Simulation summary

rhombohedral MnTi2GeO6 (R3) by r2SCAN+U => modulus of elasticity in shear 37.2 GPa, modulus of elasticity 100 GPa, lateral contraction ratio ν 0.35, D_calc 4.53 g cm⁻³, bulk modulus 94.3 GPa, universal elastic anisotropy (AU) 1.9
rhombohedral PbZrO3 (R3c) by r2SCAN => modulus of elasticity in shear 55 GPa, modulus of elasticity 136 GPa